DFT results

HgF2 [Fm-3m] by MS2 => volume of the unit cell 171.0 Å³, number of atoms in the cell 12, volume per atom 14.25 Å³
TiS3 [P2_1/m] by PET-MAD-S 1.6+D3(BJ) (machine-learned potential) => unit cell volume (Z = 2) 147.2 Å³
MgCd2S3 [Immm] by PBEsol => unit-cell volume (Z = 2) 227.3 Å³
Ca3In [Fm-3m] by PET-MAD-S 1.6 (machine-learned potential) => volume of the unit cell 514.5 Å³, number of atoms in the cell 16
NaMgScBr6 [C2] by r²SCAN+rVV10 => conventional cell volume 524.5 Å³, number of formula units Z 2, volume per atom 29.14 Å³
In4GaBSb6 [C222] by PBEsol => unit cell volume (Z = 2) 727.6 Å³, volume per atom 30.32 Å³
AlB3Sb4 [R3m] by LDA => volume of the unit cell (hexagonal axes, Z = 3) 479.9 Å³
Sr3Ca5Ni2S12 [R32] by PBEsol => conventional cell volume (hexagonal axes) 1396 Å³, number of formula units Z 3, volume per atom 21.16 Å³
NaPmCr2O8 [I-4m2] by r²SCAN => conventional cell volume (Z = 2) 332.4 Å³
Zr2Ge [I4/mcm] by LDA => unit cell volume (12 atoms) 227.2 Å³
LuSc3O6 [R3] by MACE-MPA-0 (machine-learned potential) => unit cell volume (hexagonal axes) 370.3 Å³, number of formula units Z 3
Ir4Sb3AsSe4 [R3] by N12 => conventional cell volume (hexagonal axes, Z = 3) 682.5 Å³, volume per atom 18.96 Å³
Li3TaO4 [Pmn2_1] by PET-OMat-S+D3(BJ) (machine-learned potential) => volume of the conventional unit cell (Z = 2) 177.5 Å³
Sr2SnO4 [Cmce] by PBEsol => volume of the conventional unit cell 415.3 Å³, number of atoms in the cell 28
Zn2SiO4 [I-42d] by r²SCAN => conventional cell volume 316.7 Å³, number of formula units Z 4
LuPdAl [P-62m] by MACE-MPA-0 (machine-learned potential) (remark: doubtful: it relaxed to a cell whose proportions differ from the given one's by over 8%) => conventional cell volume (Z = 3) 174.3 Å³
FePt6Pd [I4/mmm] by EAM (force field) => conventional cell volume (Z = 2) 230.5 Å³
Li2SrNb2O7 [I4/mmm] by HSE06 => volume of the unit cell 281.8 Å³, number of formula units Z 2, volume per atom 11.74 Å³
Cs2Br5Cl12 [C2/m] by r²SCAN+rVV10 => unit cell volume (38 atoms) 1192 Å³
TiCu3Al2 [P6_3/mmc] by SevenNet-0 (machine-learned potential) => volume of the conventional unit cell (12 atoms) 164.6 Å³
CaPdBi [F-43m] by PBEsol => cell volume 300.2 Å³, number of atoms in the cell 12
cubic BAs by PBEsol => unit cell volume 108.4 Å³, number of formula units Z 4
Hf3S4Te2 [C2/m] by r²SCAN+D3(BJ) => volume of the conventional unit cell (18 atoms) 474.5 Å³, volume per atom 26.36 Å³
SrHI3O9 [P2_1/c] by AM05 => unit cell volume 852.9 Å³, number of formula units Z 4, volume per atom 15.23 Å³
CaGa2O4 [Fd-3m] by r²SCAN+U => volume of the unit cell (Z = 8) 655.8 Å³
LaPd2Ga3 [P6/mmm] by PBEsol => cell volume 107.5 Å³, number of formula units Z 1
Sc2GaN3 [Immm] by PET-OMat-S (machine-learned potential) => unit cell volume 132.4 Å³, number of atoms in the cell 12
TiMo [Pm-3m] by optB88-vdW => volume of the conventional unit cell (2 atoms) 31.38 Å³, volume per atom 15.69 Å³
AgH3NBr [P21/m] by PET-MAD-S 1.6 (machine-learned potential) => volume of the conventional unit cell 173.2 Å³, number of atoms in the cell 12
HfZrO4 [P-4m2] by SCAN => conventional cell volume (6 atoms) 66.34 Å³, volume per atom 11.06 Å³
Fe5Pt [P-3m1] by r²SCAN => cell volume V 75.36 Å³, number of formula units Z 1
CaLaSb [I4/mmm] by r²SCAN+rVV10 => unit cell volume 382.3 Å³, number of atoms in the cell 12